Calculations on tetragonal La2CoGa4Sn2 (I4/mmm, No. 139) with r²SCAN yield an E above hull of 113 meV per atom, a cohesive energy of 3.88 eV atom⁻¹, a DOS at the Fermi level of 0.39 per eV per atom, a γ_bare of 8.28 mJ/(mol K²), a D_calc of 7.31 g/cc and a heat of formation with spin-orbit effects included of -0.497 eV atom⁻¹.
Calculations on MgCu2Zn6 (Immm) with r²SCAN yield an E above hull of 107 meV per atom, a cohesive energy of 2.06 eV atom⁻¹, a DOS at the Fermi level of 0.25 per eV per atom, a γ_bare of 5.22 mJ/(mol K²) and a D_calc of 7.00 g/cc.
Calculations on rhombohedral Ti8C3ON4 (R-3m, No. 166) with r²SCAN yield an E above hull of 15 meV per atom, a cohesive energy of 6.87 eV atom⁻¹, a DOS at the Fermi level of 0.34 per eV per atom, a γ_bare of 12.8 mJ/(mol K²) and a D_calc of 5.23 g/cc.
Calculations on tetragonal RhPd2Al3 (P4/mmm, No. 123) with r²SCAN yield an E above hull of 37 meV per atom, a cohesive energy of 5.04 eV atom⁻¹, a DOS at the Fermi level of 0.30 per eV per atom, a γ_bare of 4.20 mJ/(mol K²) and a D_calc of 7.91 g/cc.
With r²SCAN+rVV10, we obtain for tetragonal LaScSb (P4/nmm, No. 129) an E above hull of 7 meV per atom, a cohesive energy of 4.78 eV atom⁻¹, a DOS at the Fermi level of 0.56 per eV per atom, a γ_bare of 3.96 mJ/(mol K²), a D_calc of 5.96 g/cc and a heat of formation with spin-orbit effects included of -1.037 eV atom⁻¹.
Calculations on YPdP (Pnma) with r²SCAN yield an E above hull of 8 meV per atom, a cohesive energy of 5.25 eV atom⁻¹, a DOS at the Fermi level of 0.03 per eV per atom, a γ_bare of 0.18 mJ/(mol K²) and a D_calc of 6.98 g/cc.
With r²SCAN, we obtain for orthorhombic MnAuGa (Immm, No. 71) an E above hull of 40 meV per atom, a cohesive energy of 3.41 eV atom⁻¹, a DOS at the Fermi level of 0.25 per eV per atom, a γ_bare of 1.74 mJ/(mol K²), a D_calc of 10.94 g/cc and a heat of formation with spin-orbit effects included of -0.263 eV atom⁻¹.
Calculations on tetragonal Cs2IrBr4Cl2 (I4/mmm, No. 139) with r²SCAN+rVV10 yield an E above hull of 1 meV per atom, a cohesive energy of 3.26 eV atom⁻¹, a DOS at the Fermi level of 0.26 per eV per atom, a γ_bare of 5.40 mJ/(mol K²), a D_calc of 4.98 g/cc and a heat of formation with spin-orbit effects included of -1.313 eV atom⁻¹.
Calculations on tetragonal CaIrSn (P4/nmm, No. 129) with r²SCAN yield an E above hull of 27 meV per atom, a cohesive energy of 4.77 eV atom⁻¹, a DOS at the Fermi level of 0.46 per eV per atom, a γ_bare of 3.24 mJ/(mol K²), a D_calc of 8.41 g/cc and a heat of formation with spin-orbit effects included of -0.597 eV atom⁻¹.
Calculations on tetragonal Ti2VPt (P4_2/mmc, No. 131) with r²SCAN yield an E above hull of 11 meV per atom, a cohesive energy of 5.56 eV atom⁻¹, a DOS at the Fermi level of 0.93 per eV per atom, a γ_bare of 8.76 mJ/(mol K²), a D_calc of 9.40 g/cc and a heat of formation with spin-orbit effects included of -0.637 eV atom⁻¹.
With r²SCAN+rVV10, we obtain for monoclinic Ba2YS3 (C2/m, No. 12) an E above hull of 37 meV per atom, a cohesive energy of 5.37 eV atom⁻¹, a DOS at the Fermi level of 0.30 per eV per atom, a γ_bare of 4.20 mJ/(mol K²) and a D_calc of 4.59 g/cc.
With r²SCAN, we obtain for tetragonal YRh2GeSi (P4/nmm, No. 129) an E above hull of 51 meV per atom, a cohesive energy of 5.74 eV atom⁻¹, a DOS at the Fermi level of 0.50 per eV per atom, a γ_bare of 5.95 mJ/(mol K²) and a D_calc of 7.77 g/cc.
Calculations on hexagonal MnSn (P6_3/mmc, No. 194) with r²SCAN yield an E above hull of 65 meV per atom, a cohesive energy of 3.23 eV atom⁻¹, a DOS at the Fermi level of 0.36 per eV per atom, a γ_bare of 1.68 mJ/(mol K²), a D_calc of 6.94 g/cc and a heat of formation with spin-orbit effects included of 0.013 eV atom⁻¹.
With r²SCAN, we obtain for rhombohedral Hf5In2C3 (R-3m, No. 166) an E above hull of 0.0 meV per atom, a cohesive energy of 6.83 eV atom⁻¹, a DOS at the Fermi level of 0.21 per eV per atom, a γ_bare of 5.1 mJ/(mol K²), a D_calc of 11.61 g/cc and a heat of formation with spin-orbit effects included of -0.892 eV atom⁻¹.
With r²SCAN+rVV10, we obtain for monoclinic InNb3Te3 (P2_1/m, No. 11) an E above hull of 65 meV per atom, a cohesive energy of 4.75 eV atom⁻¹, a DOS at the Fermi level of 0.39 per eV per atom, a γ_bare of 6.44 mJ/(mol K²), a D_calc of 7.33 g/cc and a heat of formation with spin-orbit effects included of -0.389 eV atom⁻¹.
With r²SCAN+rVV10, we obtain for monoclinic La6SnAs2Se3 (C2/m, No. 12) an E above hull of 18 meV per atom, a cohesive energy of 5.52 eV atom⁻¹, a DOS at the Fermi level of 0.35 per eV per atom, a γ_bare of 9.8 mJ/(mol K²), a D_calc of 6.20 g/cc and a heat of formation with spin-orbit effects included of -1.930 eV atom⁻¹.
Calculations on Ta4Nb5Pd2 (P-1) with r²SCAN yield an E above hull of 79 meV per atom, a cohesive energy of 6.64 eV atom⁻¹, a DOS at the Fermi level of 0.84 per eV per atom, a γ_bare of 21.7 mJ/(mol K²), a D_calc of 12.21 g/cc and a heat of formation with spin-orbit effects included of -0.078 eV atom⁻¹.
Calculations on NbAuZn (P4/nmm) with r²SCAN yield an E above hull of 73 meV per atom, a cohesive energy of 3.92 eV atom⁻¹, a DOS at the Fermi level of 0.36 per eV per atom, a γ_bare of 2.52 mJ/(mol K²), a D_calc of 11.96 g/cc and a heat of formation with spin-orbit effects included of -0.158 eV atom⁻¹.
With r²SCAN, we obtain for orthorhombic Mn14FeGa (Cmmm, No. 65) an E above hull of 31 meV per atom, a cohesive energy of 3.31 eV atom⁻¹, a DOS at the Fermi level of 0.65 per eV per atom, a γ_bare of 24.5 mJ/(mol K²) and a D_calc of 6.51 g/cc.
With r²SCAN, we obtain for rhombohedral Li4CrHf3S8 (R-3m, No. 166) an E above hull of 51 meV per atom, a cohesive energy of 4.87 eV atom⁻¹, a DOS at the Fermi level of 0.36 per eV per atom, a γ_bare of 13.4 mJ/(mol K²), a D_calc of 5.23 g/cc and a heat of formation with spin-orbit effects included of -1.589 eV atom⁻¹.
Calculations on orthorhombic YbAuZn (Pnma, No. 62) with r²SCAN yield an E above hull of 0.0 meV per atom, a cohesive energy of 3.03 eV atom⁻¹, a DOS at the Fermi level of 0.77 per eV per atom, a γ_bare of 5.49 mJ/(mol K²), a D_calc of 11.84 g/cc and a heat of formation with spin-orbit effects included of -0.759 eV atom⁻¹.
Calculations on cubic La21Fe8C12Bi7 (Fm-3m, No. 225) with r²SCAN yield an E above hull of 0.0 meV per atom, a cohesive energy of 5.35 eV atom⁻¹, a DOS at the Fermi level of 0.47 per eV per atom, a γ_bare of 53.3 mJ/(mol K²), a D_calc of 7.16 g/cc and a heat of formation with spin-orbit effects included of -0.606 eV atom⁻¹.
Calculations on LiNb2Cl6 (C2/m) with r²SCAN+rVV10 yield an E above hull of 25 meV per atom, a cohesive energy of 4.27 eV atom⁻¹, a DOS at the Fermi level of 0.06 per eV per atom, a γ_bare of 1.26 mJ/(mol K²) and a D_calc of 3.58 g/cc.
Calculations on orthorhombic CaLa2Te3 (Immm, No. 71) with r²SCAN+rVV10 yield an E above hull of 31 meV per atom, a cohesive energy of 4.87 eV atom⁻¹, a DOS at the Fermi level of 0.50 per eV per atom, a γ_bare of 7.08 mJ/(mol K²), a D_calc of 5.86 g/cc and a heat of formation with spin-orbit effects included of -1.832 eV atom⁻¹.